Simulation summary

Compound & Space group & System & Functional & Peak figure of merit with holes at 600 K for the lattice scaled from 300 K \\
\hline
RbGe & I41/acd & - & derived from AMSET without the carriers' screening of phonons (r2SCAN's bands fitted to HSE06's, with spin-orbit coupling), and from the phonons' Boltzmann equation (r2SCAN) & 0.197 \\
TaCu$_2$AgTe$_4$ & P$\bar{4}$2m & temperature: 300 & derived from AMSET without the carriers' screening of phonons (r2SCAN's bands fitted to HSE06's, with spin-orbit coupling), and from the phonons' Boltzmann equation (r2SCAN+rVV10) & 0.53 \\
Mg2TeSe & R3m & - & derived from AMSET without the carriers' screening of phonons (r2SCAN's bands fitted to HSE06's, with spin-orbit coupling), and from the phonons' Boltzmann equation (r2SCAN+rVV10) & 0.0477 \\
SnLi$_2$S$_3$ & Cc & - & derived from AMSET without the carriers' screening of phonons (r2SCAN's bands fitted to HSE06's, with spin-orbit coupling), and from the phonons' Boltzmann equation (r2SCAN) & 0.0454 \\